Calculations on the (101) surface of Ag2HgGeTe4 in I-4 with RPBE (remark: relaxed again to a volume 8% larger than its try's) yield an adsorption energy of H by RPBE of 0.59 eV.
Calculations on a (0001)-oriented surface of MnPt4 in R-3m with RPBE yield an adsorption energy of H by RPBE of -0.29 eV.
Calculations on the (0001) surface of BaCu2Ge in P63/mmc (slab: large) with RPBE yield an adsorption energy of H by RPBE of -0.50 eV, an adsorption energy of S by RPBE of -2.32 eV and an adsorption energy of H less that of S by RPBE of 1.81 eV.
Calculations on the (131) surface of LiNi4CoO6 in C2/m with RPBE yield an adsorption energy of H by RPBE of -0.33 eV.